Calculated properties

Q: What does PBEsol+DMFT give for NbSrO3 (Imma, No. 74)?
A: The electronic specific heat coefficient is 4.255 mJ/(mol K²).

Q: What does r²SCAN give for Sn2Ni7Ca3 (R-3m, No. 166)?
A: The energy above hull (E_hull) is 154 meV/atom, the E_coh per atom is 3.94 eV atom⁻¹, the density of states at the Fermi energy is 0.51 per eV per atom, the unrenormalised electronic heat capacity coefficient is 14.4 mJ/(mol K²), the crystal density is 6.45 g/cm^3 and the E_form (SOC) is -0.163 eV atom⁻¹.

Task: estimate the r2SCAN+rVV10 result for non-crystalline Ge24Se50Te26 (remark: a learned potential made the glass).
Answer: lattice vibrational entropy at 300 K 5.17 k_B per atom and zero-point energy per atom 25.5 meV/atom

Q: What does PBEsol+DMFT give for Cr3Ge (Pm-3n)?
A: The electronic specific heat coefficient is 9.232 mJ/(mol K²).

Experimentally, CuAl2 (θ, I4/mcm) has a density of 4.36 g/cm³.
Task: estimate the r²SCAN result for CuAl2 (I41/amd).
Answer: energy above hull (E_hull) 120 meV/atom, E_coh per atom 3.78 eV atom⁻¹, density of states at the Fermi energy 0.30 per eV per atom, unrenormalised electronic heat capacity coefficient 2.16 mJ/(mol K²) and crystal density 4.39 g/cm^3

Q: What does r²SCAN give for Zn2Pd8Hf (C2/m, No. 12)?
A: The energy above hull (E_hull) is 57 meV/atom, the E_coh per atom is 4.37 eV atom⁻¹, the density of states at the Fermi energy is 0.50 per eV per atom, the unrenormalised electronic heat capacity coefficient is 13.0 mJ/(mol K²), the crystal density is 11.65 g/cm^3 and the E_form (SOC) is -0.539 eV atom⁻¹.

Q: What does PET-OMAD-S (machine-learned potential) give for YScN2 (P2/m, No. 10)?
A: The lowest ω_opt(Γ) (< 0 if imaginary) is 133.5 cm-1, the αV/3 (300 K) is 9.983 ppm/K, the average Grüneisen parameter at 300 K is 1.983, the constant-pressure heat capacity at 300 K is 81.56 J/(mol K) and the S at 298.15 K is 76.48 J/(mol K).

Task: estimate the r2SCAN+DMFT at 600 K with a fixed double counting result for Ni2LaGeH (Cmcm, No. 63).
Answer: magnetic-ion contribution to the states at the poorer edge of the DMFT gap (0 if there is no gap or a wide band sets it) 0.00 % and electronic heat capacity coefficient by DMFT 5.45 mJ/(mol K²)

Task: estimate the PET-OMAD-S (machine-learned potential) result for Sr2OTe (P4/nmm, No. 129).
Answer: lowest ω_opt(Γ) (< 0 if imaginary) 49.01 cm-1, αV/3 (300 K) 15.62 ppm/K, linear thermal expansion coefficient perpendicular to the c axis at 300 K 14.53 ppm/K, c-axis coefficient of thermal expansion (CTE) at 300 K 17.82 ppm/K, average Grüneisen parameter at 300 K 1.433 and constant-pressure heat capacity at 300 K 95.20 J/(mol K)

Q: What does r²SCAN give for MoTi2 (C2/m, No. 12)?
A: The energy above hull (E_hull) is 46 meV/atom, the E_coh per atom is 5.04 eV atom⁻¹, the density of states at the Fermi energy is 1.25 per eV per atom, the unrenormalised electronic heat capacity coefficient is 8.82 mJ/(mol K²) and the crystal density is 6.46 g/cm^3.

Task: estimate the r²SCAN result for Al2PtCo (Fm-3m, No. 225).
Answer: energy above hull (E_hull) 0.0 meV/atom, E_coh per atom 5.23 eV atom⁻¹, density of states at the Fermi energy 0.20 per eV per atom, unrenormalised electronic heat capacity coefficient 1.88 mJ/(mol K²), crystal density 9.70 g/cm^3 and E_form (SOC) -0.824 eV atom⁻¹

Q: What does r²SCAN give for BaSr2Cd4 (Immm)?
A: The energy above hull (E_hull) is 23 meV/atom, the E_coh per atom is 1.75 eV atom⁻¹, the density of states at the Fermi energy is 0.89 per eV per atom, the unrenormalised electronic heat capacity coefficient is 14.70 mJ/(mol K²) and the crystal density is 5.22 g/cm^3.

Task: estimate the r²SCAN result for RhRuLa4 (P21/c, No. 14).
Answer: energy above hull (E_hull) 19 meV/atom, E_coh per atom 5.03 eV atom⁻¹, density of states at the Fermi energy 0.69 per eV per atom, unrenormalised electronic heat capacity coefficient 9.78 mJ/(mol K²) and crystal density 6.46 g/cm^3

Task: estimate the r²SCAN result for ordered Mg0.5Zn0.5Rh (Fm-3m, No. 225).
Answer: energy above hull (E_hull) 7 meV/atom, E_coh per atom 3.97 eV atom⁻¹, density of states at the Fermi energy 0.48 per eV per atom, unrenormalised electronic heat capacity coefficient 2.26 mJ/(mol K²) and crystal density 8.80 g/cm^3

Task: estimate the r²SCAN result for Sn5Rh2 (C2/c, No. 15).
Answer: energy above hull (E_hull) 92 meV/atom, E_coh per atom 4.14 eV atom⁻¹, density of states at the Fermi energy 0.41 per eV per atom, unrenormalised electronic heat capacity coefficient 6.86 mJ/(mol K²), crystal density 8.80 g/cm^3 and E_form (SOC) -0.252 eV atom⁻¹

Q: What does r²SCAN give for Hf4GeSb7 (Pm)?
A: The energy above hull (E_hull) is 6 meV/atom, the E_coh per atom is 4.40 eV atom⁻¹, the density of states at the Fermi energy is 0.29 per eV per atom, the unrenormalised electronic heat capacity coefficient is 8.0 mJ/(mol K²), the crystal density is 9.82 g/cm^3 and the E_form (SOC) is -0.475 eV atom⁻¹.

Task: estimate the r²SCAN result for SnFe8Nb3 (P3m1, No. 156).
Answer: energy above hull (E_hull) 53 meV/atom, E_coh per atom 5.01 eV atom⁻¹, density of states at the Fermi energy 0.84 per eV per atom, unrenormalised electronic heat capacity coefficient 23.8 mJ/(mol K²), crystal density 8.44 g/cm^3 and E_form (SOC) -0.023 eV atom⁻¹

In the lab, CrCl2 (Pnnm) shows a heat capacity of 71.17 J/(mol K) (298.15 K).
Task: estimate the r2SCAN+U result for chromium(II) chloride (CrCl2) (Pnnm, No. 58).
Answer: isochoric molar heat capacity at 50 K 24.9 J/(mol K), isochoric molar heat capacity at 100 K 45.9 J/(mol K), isochoric molar heat capacity at 200 K 63.9 J/(mol K), isochoric molar heat capacity at 298 K 69.3 J/(mol K), isochoric molar heat capacity at 600 K 73.5 J/(mol K) and isochoric molar heat capacity at 1000 K 74.4 J/(mol K)

Q: What does PBEsol+DMFT give for Ti4CN3 (Pmmm)?
A: The electronic specific heat coefficient is 8.880 mJ/(mol K²).

Q: What does PET-OMAD-S (machine-learned potential) give for ZrTaN2 (P-3m1)?
A: The S at 298.15 K is 81.96 J/(mol K).

Task: estimate the a learned potential, harmonic, on a structure that the potential relaxed and DFT didn't result for Cd12Mg5Sr7As16 (P-3m1, No. 164) (element: Mg).
Answer: upper edge divided by lower edge of the lowest-frequency gap in the phonon spectrum computed with a machine-learning force field (1 without a gap) 1.07, MLIP zero-point energy E_ZPE 24.9 meV/atom, MLIP vibrational entropy S_vib at 298 K 1572 J/(mol K) and Mg-projected average phonon frequency ⟨ω⟩ (ML potential) 193 cm-1

Q: What does r²SCAN give for NdCoAsO (P4/nmm)?
A: The energy above hull (E_hull) is 0.0 meV/atom, the density of states at the Fermi energy is 0.23 per eV per atom, the unrenormalised electronic heat capacity coefficient is 2.16 mJ/(mol K²), the crystal density is 7.38 g/cm^3 and the total magnetic moment without the 4f contribution is 0.58 μB per formula unit.

Experimentally, In2Co (CuMg2 type, Fddd) has a density of 8.68 g/cm³.
Q: What does r²SCAN give for In2Co (P4/mmm, No. 123)?
A: The energy above hull (E_hull) is 53 meV/atom, the E_coh per atom is 3.13 eV atom⁻¹, the density of states at the Fermi energy is 0.83 per eV per atom, the unrenormalised electronic heat capacity coefficient is 5.85 mJ/(mol K²) and the crystal density is 8.18 g/cm^3.

Task: estimate the r²SCAN result for Mn5Ge2 (Ibam, No. 72).
Answer: isochoric molar heat capacity at 50 K 44.8 J/(mol K), isochoric molar heat capacity at 100 K 109.9 J/(mol K), isochoric molar heat capacity at 200 K 153.3 J/(mol K), isochoric molar heat capacity at 298 K 164.5 J/(mol K), isochoric molar heat capacity at 600 K 172.2 J/(mol K) and isochoric molar heat capacity at 1000 K 173.6 J/(mol K)

Q: What does r²SCAN give for Zn5Au12Sr2 (R-3m, No. 166)?
A: The energy above hull (E_hull) is 33 meV/atom, the E_coh per atom is 3.12 eV atom⁻¹, the density of states at the Fermi energy is 0.33 per eV per atom, the unrenormalised electronic heat capacity coefficient is 14.8 mJ/(mol K²), the crystal density is 13.26 g/cm^3 and the E_form (SOC) is -0.385 eV atom⁻¹.

Task: estimate the r²SCAN result for Y3ScCSb2 (Immm).
Answer: energy above hull (E_hull) 24 meV/atom, E_coh per atom 5.18 eV atom⁻¹, density of states at the Fermi energy 0.57 per eV per atom, unrenormalised electronic heat capacity coefficient 9.38 mJ/(mol K²), crystal density 5.57 g/cm^3 and E_form (SOC) -1.024 eV atom⁻¹

Task: estimate the r²SCAN result for La3MgCo (Pm-3m).
Answer: energy above hull (E_hull) 55 meV/atom, E_coh per atom 3.68 eV atom⁻¹, density of states at the Fermi energy 1.18 per eV per atom, unrenormalised electronic heat capacity coefficient 13.95 mJ/(mol K²) and crystal density 5.30 g/cm^3

Q: What does r²SCAN give for VGa2O4 (Imma, No. 74)?
A: The energy above hull (E_hull) is 73 meV/atom, the E_coh per atom is 5.24 eV atom⁻¹, the density of states at the Fermi energy is 0.11 per eV per atom, the unrenormalised electronic heat capacity coefficient is 1.89 mJ/(mol K²) and the crystal density is 5.80 g/cm^3.

Q: What does PBEsol+DMFT give for LaNi2AsN (Cmcm)?
A: The electronic specific heat coefficient is 10.920 mJ/(mol K²).

Task: estimate the r²SCAN result for ordered Hf1.5Zr0.5BiP (P3m1, No. 156).
Answer: energy above hull (E_hull) 0.0 meV/atom, E_coh per atom 5.48 eV atom⁻¹, density of states at the Fermi energy 0.24 per eV per atom, unrenormalised electronic heat capacity coefficient 2.24 mJ/(mol K²), crystal density 10.71 g/cm^3 and E_form (SOC) -0.958 eV atom⁻¹

Task: estimate the r²SCAN result for AuAgHf (P4/mmm, No. 123).
Answer: energy above hull (E_hull) 82 meV/atom, E_coh per atom 4.53 eV atom⁻¹, density of states at the Fermi energy 0.32 per eV per atom, unrenormalised electronic heat capacity coefficient 2.25 mJ/(mol K²), crystal density 14.58 g/cm^3 and E_form (SOC) -0.327 eV atom⁻¹

Q: What does r²SCAN give for ZnCa2 (I4/mmm, No. 139)?
A: The energy above hull (E_hull) is 0.0 meV/atom, the E_coh per atom is 2.05 eV atom⁻¹, the density of states at the Fermi energy is 0.82 per eV per atom, the unrenormalised electronic heat capacity coefficient is 5.79 mJ/(mol K²) and the crystal density is 2.66 g/cm^3.